Simulation summary

Compound  Space group  Functional  Result
trigonal Cr2FeFrO8  P-3  r2SCAN+U  in-plane (ab) hole effective mass 5.8 m_0; mh* along c 13 m_0
hexagonal Bi4SrSi3O13  P6_3  r²SCAN  in-plane (ab) hole effective mass 2.8 m_0; mh* along c 2.3 m_0
orthorhombic Cd2HgSrF8  Pmmm  r²SCAN  b-axis hole effective mass 2.0 m_0; a-axis hole mass mh,a 6.8 m_0; mh* along c 27 m_0
hexagonal NaSiBO4  P6_3  r²SCAN  in-plane (ab) hole effective mass 6.2 m_0; mh* along c 1.3 m_0